DFT results

When Cs2 Fe2 O9 P1 V1 (C2/m) is calculated with r²SCAN+U, the compression modulus is 32 GPa.